TaPt2Al3 (P4/mmm) was studied in PET-OMat-S (machine-learned potential) (remark: without LO-TO splitting), where its highest phonon wavenumber at q = 0 (without LO–TO splitting) equals 324 cm⁻¹.
Ba₄SiGeS₄Se₄ (Pm) (+1.5% strain along the [010] axis, no transverse cell relaxation) was studied in DFT (PBEsol) (remark: without LO-TO splitting), where its highest phonon wavenumber at q = 0 (without LO–TO splitting) equals 507 cm⁻¹.
Within PET-MAD-S 1.6 (machine-learned potential), Mg₂TeF₂ (I4/mmm) (remark: without LO-TO splitting) is found to have a highest phonon wavenumber at q = 0 (without LO–TO splitting) of 357 cm⁻¹.
Mg2GaPN4 (Pmn21) was studied in r²SCAN+D3(BJ) (remark: without LO-TO splitting), where its highest phonon wavenumber at q = 0 (without LO–TO splitting) equals 946 cm⁻¹.
Within HSE06 hybrid DFT, Mg₃Ni₂Cu (Cmmm) (remark: without LO-TO splitting) is found to have a highest phonon wavenumber at q = 0 (without LO–TO splitting) of 296 cm⁻¹.
YScIrO₆ (P3̄1c) was studied in r2SCAN meta-GGA (remark: without LO-TO splitting), where its highest phonon wavenumber at q = 0 (without LO–TO splitting) equals 735 cm⁻¹.
Within PET-OMat-S (machine-learned potential), Mg₂HgZn₂Te₅ (R3m) (remark: without LO-TO splitting) is found to have a highest phonon wavenumber at q = 0 (without LO–TO splitting) of 269 cm⁻¹.
Within r2SCAN meta-GGA, KLiCu₂Br₄ (I222) (ε_[010] = +0.5%, uniaxial) (remark: without LO-TO splitting) is found to have a highest phonon wavenumber at q = 0 (without LO–TO splitting) of 302 cm⁻¹.
SrPtGe3 (I4mm) (+3.6% uniaxial strain along [001]) was studied in BEEF-vdW (remark: without LO-TO splitting), where its highest phonon wavenumber at q = 0 (without LO–TO splitting) equals 204 cm⁻¹.
Within r2SCAN meta-GGA, SrLaRhO₄ (I4mm) (remark: has imaginary modes; without LO-TO splitting) is found to have a highest phonon wavenumber at q = 0 (without LO–TO splitting) of 641 cm⁻¹.
Within r2SCAN meta-GGA, BaSrSn (Pnma) (remark: without LO-TO splitting) is found to have a highest phonon wavenumber at q = 0 (without LO–TO splitting) of 126 cm⁻¹.
RbAcSe2 (P63/mmc) was studied in DFT (PBEsol) (remark: without LO-TO splitting), where its highest phonon wavenumber at q = 0 (without LO–TO splitting) equals 166 cm⁻¹.
Within PET-OMat-S (machine-learned potential), Co2WSi2 (I4/mmm) (remark: without LO-TO splitting) is found to have a highest phonon wavenumber at q = 0 (without LO–TO splitting) of 567 cm⁻¹.
Within DFT (PBEsol), K₂BrI (P4/mmm) (remark: without LO-TO splitting) is found to have a highest phonon wavenumber at q = 0 (without LO–TO splitting) of 134 cm⁻¹.
SrCaAuSb (F4̄3m) (ε_[100] = -0.75%, uniaxial) was studied in HSE06 hybrid DFT (remark: without LO-TO splitting), where its highest phonon wavenumber at q = 0 (without LO–TO splitting) equals 153 cm⁻¹.
Within r2SCAN meta-GGA, WMnFeAl (F-43m) (-1% biaxial strain in the (001) plane) (remark: without LO-TO splitting) is found to have a highest phonon wavenumber at q = 0 (without LO–TO splitting) of 375 cm⁻¹.
Ti2V3Mo (R-3m) was studied in SevenNet-0 (machine-learned potential) (remark: doubtful: it relaxed to a cell whose proportions differ from the given one's by over 8%; without LO-TO splitting), where its highest phonon wavenumber at q = 0 (without LO–TO splitting) equals 197 cm⁻¹.
Within DFT (PBEsol), RbPbSbCl6 (P312) (at 1 GPa) (remark: without LO-TO splitting) is found to have a highest phonon wavenumber at q = 0 (without LO–TO splitting) of 248 cm⁻¹.
InSb2Se4Cl (C2/m) was studied in r2SCAN meta-GGA (remark: without LO-TO splitting), where its highest phonon wavenumber at q = 0 (without LO–TO splitting) equals 231 cm⁻¹.
YSc₂In₃Te₆ (C2/m) was studied in SevenNet-0 (machine-learned potential) (remark: without LO-TO splitting), where its highest phonon wavenumber at q = 0 (without LO–TO splitting) equals 178 cm⁻¹.
Within DFT (PBEsol), Ga₃PAs₂ (Cmc2₁) (remark: without LO-TO splitting) is found to have a highest phonon wavenumber at q = 0 (without LO–TO splitting) of 362 cm⁻¹.
double perovskite MgLa₂GeO₆ (ε_[112̄0] = +2%, uniaxial) was studied in DFT (PBEsol) (remark: without LO-TO splitting), where its highest phonon wavenumber at q = 0 (without LO–TO splitting) equals 694 cm⁻¹.
Within r2SCAN meta-GGA, RbLiCdO₂ (C2/m) ((001) in-plane biaxial strain of +1%) (remark: without LO-TO splitting) is found to have a highest phonon wavenumber at q = 0 (without LO–TO splitting) of 500 cm⁻¹.
Within r2SCAN meta-GGA, SrGd2O4 (Pnma) (remark: without LO-TO splitting) is found to have a highest phonon wavenumber at q = 0 (without LO–TO splitting) of 601 cm⁻¹.